## YRh3Sn2 in P6/mmm
r²SCAN results
unscreened plasma energy of free electrons: 4.72 eV
least unscreened plasma energy over polarisations: 2.26 eV
lowest plasmon: 14.54 eV
plasmonic quality −ε1/ε2 at 633 nm: 0.61
sunlight absorbed by an opaque piece: 40 %
daylight through a 10 nm film: 37 %

## V3W in P4/mmm
r²SCAN results
permittivity at 633 nm (ε1): 0.93
permittivity at 633 nm (ε2): 23

## YNb0.65Ta0.35O4 in C2/c, random alloy
HSE06 results
gaps to the conduction edge at other points (near k = (0.01, 0.11, 0.35)): 5.33 eV
gaps to the conduction edge at other points (near k = (0, 0.85, 0)): 5.34 eV
gaps to the conduction edge at other points (near k = (0.77, 0, −0.37)): 5.50 eV
gaps to the conduction edge at other points (near k = (0.21, 1, −0.29)): 5.60 eV

## Ga2TaSbO8 in Cmmm, evaluated at temperature T = 300 K
r²SCAN results
lattice thermal conductivity (a): 15 W/(m K)
lattice thermal conductivity (b): 10 W/(m K)
lattice thermal conductivity (c): 18 W/(m K)

## Sr(PF6)F in P-1, free carriers (electrons)
r2SCAN with spin–orbit coupling results
Seebeck coefficient at 900 K (doping 1e+18 per cm³): -573 μV/K
Seebeck coefficient at 900 K (doping 1e+19 per cm³): -376 μV/K
Seebeck coefficient at 900 K (doping 1e+20 per cm³): -188 μV/K

## RaEu2F8 in C2/m
HSE06 results
calculated band gap: 5.2 eV

## chalcopyrite cadmium tin arsenide
r2SCAN+rVV10 results
remark: without scattering by electrons
lattice thermal conductivity along a at 300 K by the Boltzmann equation in r2SCAN: 7.97 W/(m K)
lattice thermal conductivity along b at 300 K by the Boltzmann equation in r2SCAN: 7.97 W/(m K)
lattice thermal conductivity along c at 300 K by the Boltzmann equation in r2SCAN: 7.98 W/(m K)
mean lattice thermal conductivity with one isotope of each element at 300 K by the Boltzmann equation in r2SCAN: 8.07 W/(m K)
lattice thermal conductivity in its best direction at 300 K by the Boltzmann equation in r2SCAN: 7.98 W/(m K)
measured: thermal conductivity = 4 W/(m K) (298 K)

## Co4Pd3Ni3 in P3m1
r²SCAN results
density of states within about 0.2 eV of the Fermi level: 1.002 states/eV per atom
spin polarisation near the Fermi level: -71.32 %
largest spin moment on one atom: 2.065 μB

## Cs6Pb5AuBr18 in P-1
r2SCAN+rVV10 results
remark: the magnetic order is undecided
magnetic moment: 0.0 μB per atom

## Rb3Mn2PdCl9 in P-3m1
r2SCAN+U+rVV10 shifted to the HSE06 gap results
refractive index at long wavelengths: 1.95
electronic permittivity: 3.81
refractive index at 589 nm: 2.14
birefringence at long wavelengths: 0.019
birefringence at 589 nm: 0.074
onset of direct absorption at 1 per μm: 2.39 eV

## CaMg2(SO4)3 in P63/m, free carriers (electrons)
HSE06 with spin–orbit coupling results
Seebeck coefficient at 300 K (doping 1e+18 per cm³): -432 μV/K
Seebeck coefficient at 300 K (doping 1e+19 per cm³): -239 μV/K
Seebeck coefficient at 300 K (doping 1e+20 per cm³): -84 μV/K
Seebeck coefficient at 300 K (doping 1e+21 per cm³): -16 μV/K

## Ge5SSeTe3 in R3m
rev-vdW-DF2 results
remark: doubtful: it includes the strain energy of another functional's geometry
formation energy: 0.0 eV per atom

## AlTiN2 in P4/mmm
r²SCAN results
absorption of a small sphere in water (400 to 700 nm): 29 μm²/μm³
absorption of a small sphere in water (700 to 1350 nm): 16 μm²/μm³

## langasite-type STGS
r²SCAN results
strongest infrared line: 873 cm-1
strongest infrared line's intensity: 2211 km/mol
total infrared intensity: 16459 km/mol
highest polar longitudinal frequency: 1034 cm-1

## C5H4Br2OS2 in C2/c, at 3 GPa
r2SCAN+D3(BJ) results
hole mass (harmonic mean over directions): 0.796 m_e

## Er2AlSi2 in Immm
r²SCAN results
unscreened plasma energy of free electrons: 4.22 eV
least unscreened plasma energy over polarisations: 3.22 eV
lowest plasmon: 15.68 eV
sunlight absorbed by an opaque piece: 48 %
daylight through a 10 nm film: 22 %
width of hyperbolic range: 0.00 eV